r²SCAN predicts that TiVGe (I4/mmm) has a ratio of absorption cross-section to particle volume for a small sphere suspended in water at wavelengths of 400 to 700 nm of 14 μm²/μm³ and a ratio of absorption cross-section to particle volume for a small sphere suspended in water at wavelengths of 700 to 1350 nm of 4.4 μm²/μm³.
r²SCAN predicts that Zr2CoCu (Fm-3m, #225) has a ratio of absorption cross-section to particle volume for a small sphere suspended in water at wavelengths of 400 to 700 nm of 16 μm²/μm³ and a ratio of absorption cross-section to particle volume for a small sphere suspended in water at wavelengths of 700 to 1350 nm of 6.2 μm²/μm³.
r²SCAN predicts that Zn5GaAl2 (Pbam, #55) has a ratio of absorption cross-section to particle volume for a small sphere suspended in water at wavelengths of 400 to 700 nm of 5.3 μm²/μm³ and a ratio of absorption cross-section to particle volume for a small sphere suspended in water at wavelengths of 700 to 1350 nm of 0.59 μm²/μm³.
r²SCAN gives NbPt12Zn3 (P4/mmm, #123) a ratio of absorption cross-section to particle volume for a small sphere suspended in water at wavelengths of 400 to 700 nm of 11 μm²/μm³ and a ratio of absorption cross-section to particle volume for a small sphere suspended in water at wavelengths of 700 to 1350 nm of 3.5 μm²/μm³.
r²SCAN predicts that Ba2Au4ZnSi3 (P-4m2) has a ratio of absorption cross-section to particle volume for a small sphere suspended in water at wavelengths of 400 to 700 nm of 20 μm²/μm³ and a ratio of absorption cross-section to particle volume for a small sphere suspended in water at wavelengths of 700 to 1350 nm of 6.7 μm²/μm³.
r²SCAN predicts that Sc2ZnGa9 (P4/mmm, #123) has a ratio of absorption cross-section to particle volume for a small sphere suspended in water at wavelengths of 400 to 700 nm of 7.2 μm²/μm³ and a ratio of absorption cross-section to particle volume for a small sphere suspended in water at wavelengths of 700 to 1350 nm of 2.0 μm²/μm³.
r²SCAN gives Ca6AgIn5 (P2/m) a ratio of absorption cross-section to particle volume for a small sphere suspended in water at wavelengths of 400 to 700 nm of 26 μm²/μm³ and a ratio of absorption cross-section to particle volume for a small sphere suspended in water at wavelengths of 700 to 1350 nm of 6.8 μm²/μm³.
r²SCAN predicts that HfRhCuZn (I-4m2, #119) has a ratio of absorption cross-section to particle volume for a small sphere suspended in water at wavelengths of 400 to 700 nm of 12 μm²/μm³ and a ratio of absorption cross-section to particle volume for a small sphere suspended in water at wavelengths of 700 to 1350 nm of 4.5 μm²/μm³.
r²SCAN predicts that La4Ni2Zn3 (P2/m, #10) has a ratio of absorption cross-section to particle volume for a small sphere suspended in water at wavelengths of 400 to 700 nm of 19 μm²/μm³ and a ratio of absorption cross-section to particle volume for a small sphere suspended in water at wavelengths of 700 to 1350 nm of 5.3 μm²/μm³.
r²SCAN predicts that SrRu2Ga2B (P4/mmm, #123) has a ratio of absorption cross-section to particle volume for a small sphere suspended in water at wavelengths of 400 to 700 nm of 15 μm²/μm³ and a ratio of absorption cross-section to particle volume for a small sphere suspended in water at wavelengths of 700 to 1350 nm of 9.1 μm²/μm³.
r²SCAN predicts that EuNi2 (Fd-3m, #227) has a ratio of absorption cross-section to particle volume for a small sphere suspended in water at wavelengths of 400 to 700 nm of 15 μm²/μm³ and a ratio of absorption cross-section to particle volume for a small sphere suspended in water at wavelengths of 700 to 1350 nm of 4.6 μm²/μm³.
r²SCAN gives Sc4MgRh2Pd (R-3m, #166) a ratio of absorption cross-section to particle volume for a small sphere suspended in water at wavelengths of 400 to 700 nm of 19 μm²/μm³ and a ratio of absorption cross-section to particle volume for a small sphere suspended in water at wavelengths of 700 to 1350 nm of 8.2 μm²/μm³.
r²SCAN gives Ca3Au7Ga4 (C2/m, #12) a ratio of absorption cross-section to particle volume for a small sphere suspended in water at wavelengths of 400 to 700 nm of 20 μm²/μm³ and a ratio of absorption cross-section to particle volume for a small sphere suspended in water at wavelengths of 700 to 1350 nm of 4.5 μm²/μm³.
r²SCAN gives GdTcRhSi2 (I-4m2, #119) a ratio of absorption cross-section to particle volume for a small sphere suspended in water at wavelengths of 400 to 700 nm of 17 μm²/μm³ and a ratio of absorption cross-section to particle volume for a small sphere suspended in water at wavelengths of 700 to 1350 nm of 6.4 μm²/μm³.
r²SCAN predicts that LiYbAs (Pnma) has a ratio of absorption cross-section to particle volume for a small sphere suspended in water at wavelengths of 400 to 700 nm of 5.3 μm²/μm³ and a ratio of absorption cross-section to particle volume for a small sphere suspended in water at wavelengths of 700 to 1350 nm of 5.7 μm²/μm³.
r²SCAN gives LaYMo2C3 (Cm, #8) a ratio of absorption cross-section to particle volume for a small sphere suspended in water at wavelengths of 400 to 700 nm of 13 μm²/μm³ and a ratio of absorption cross-section to particle volume for a small sphere suspended in water at wavelengths of 700 to 1350 nm of 6.6 μm²/μm³.
r²SCAN predicts that La2Zn (Cmcm, #63) has a ratio of absorption cross-section to particle volume for a small sphere suspended in water at wavelengths of 400 to 700 nm of 17 μm²/μm³ and a ratio of absorption cross-section to particle volume for a small sphere suspended in water at wavelengths of 700 to 1350 nm of 4.0 μm²/μm³.
r²SCAN gives Ti6Rh7Ga16 (Fm-3m, #225) a ratio of absorption cross-section to particle volume for a small sphere suspended in water at wavelengths of 400 to 700 nm of 18 μm²/μm³ and a ratio of absorption cross-section to particle volume for a small sphere suspended in water at wavelengths of 700 to 1350 nm of 4.4 μm²/μm³.
r²SCAN predicts that SrLaPtAu (Amm2, #38) has a ratio of absorption cross-section to particle volume for a small sphere suspended in water at wavelengths of 400 to 700 nm of 19 μm²/μm³ and a ratio of absorption cross-section to particle volume for a small sphere suspended in water at wavelengths of 700 to 1350 nm of 10 μm²/μm³.
r²SCAN predicts that hafnium monophosphide (R3m, #160) has a ratio of absorption cross-section to particle volume for a small sphere suspended in water at wavelengths of 400 to 700 nm of 14 μm²/μm³ and a ratio of absorption cross-section to particle volume for a small sphere suspended in water at wavelengths of 700 to 1350 nm of 4.5 μm²/μm³.
r²SCAN gives LaRhIr2B2 (Cmmm, #65) a ratio of absorption cross-section to particle volume for a small sphere suspended in water at wavelengths of 400 to 700 nm of 14 μm²/μm³ and a ratio of absorption cross-section to particle volume for a small sphere suspended in water at wavelengths of 700 to 1350 nm of 4.7 μm²/μm³.
r²SCAN gives CaPd6Zn5 (Cmmm) a ratio of absorption cross-section to particle volume for a small sphere suspended in water at wavelengths of 400 to 700 nm of 24 μm²/μm³ and a ratio of absorption cross-section to particle volume for a small sphere suspended in water at wavelengths of 700 to 1350 nm of 4.6 μm²/μm³.
r²SCAN gives BaZn11 (I4_1/amd, #141) a ratio of absorption cross-section to particle volume for a small sphere suspended in water at wavelengths of 400 to 700 nm of 8.5 μm²/μm³ and a ratio of absorption cross-section to particle volume for a small sphere suspended in water at wavelengths of 700 to 1350 nm of 2.4 μm²/μm³.
r²SCAN gives Ba2ZrIrO6 (Fm-3m) a ratio of absorption cross-section to particle volume for a small sphere suspended in water at wavelengths of 400 to 700 nm of 2.3 μm²/μm³ and a ratio of absorption cross-section to particle volume for a small sphere suspended in water at wavelengths of 700 to 1350 nm of 1.0 μm²/μm³.
r²SCAN predicts that NiCuZnGa (F-43m, #216) has a ratio of absorption cross-section to particle volume for a small sphere suspended in water at wavelengths of 400 to 700 nm of 20 μm²/μm³ and a ratio of absorption cross-section to particle volume for a small sphere suspended in water at wavelengths of 700 to 1350 nm of 5.1 μm²/μm³.
r2SCAN+U predicts that SrNi3Rh4O12 (Im-3, #204) has a ratio of absorption cross-section to particle volume for a small sphere suspended in water at wavelengths of 400 to 700 nm of 13 μm²/μm³ and a ratio of absorption cross-section to particle volume for a small sphere suspended in water at wavelengths of 700 to 1350 nm of 9.9 μm²/μm³.
r²SCAN gives HfPdPtZn (I-4m2, #119) a ratio of absorption cross-section to particle volume for a small sphere suspended in water at wavelengths of 400 to 700 nm of 13 μm²/μm³ and a ratio of absorption cross-section to particle volume for a small sphere suspended in water at wavelengths of 700 to 1350 nm of 4.3 μm²/μm³.
r²SCAN predicts that LaYGa6 (P4/mmm, #123) has a ratio of absorption cross-section to particle volume for a small sphere suspended in water at wavelengths of 400 to 700 nm of 10 μm²/μm³ and a ratio of absorption cross-section to particle volume for a small sphere suspended in water at wavelengths of 700 to 1350 nm of 3.4 μm²/μm³.
r²SCAN predicts that Pd3Pt4In (C2/m, #12) has a ratio of absorption cross-section to particle volume for a small sphere suspended in water at wavelengths of 400 to 700 nm of 16 μm²/μm³ and a ratio of absorption cross-section to particle volume for a small sphere suspended in water at wavelengths of 700 to 1350 nm of 3.1 μm²/μm³.
r²SCAN gives SrCaAu6 (Pm-3, #200) a ratio of absorption cross-section to particle volume for a small sphere suspended in water at wavelengths of 400 to 700 nm of 19 μm²/μm³ and a ratio of absorption cross-section to particle volume for a small sphere suspended in water at wavelengths of 700 to 1350 nm of 9.1 μm²/μm³.
r²SCAN predicts that ScCuIn (P-62m, #189) has a ratio of absorption cross-section to particle volume for a small sphere suspended in water at wavelengths of 400 to 700 nm of 17 μm²/μm³ and a ratio of absorption cross-section to particle volume for a small sphere suspended in water at wavelengths of 700 to 1350 nm of 4.6 μm²/μm³.
r²SCAN predicts that La3Au4Si4 (Immm, #71) has a ratio of absorption cross-section to particle volume for a small sphere suspended in water at wavelengths of 400 to 700 nm of 13 μm²/μm³ and a ratio of absorption cross-section to particle volume for a small sphere suspended in water at wavelengths of 700 to 1350 nm of 4.5 μm²/μm³.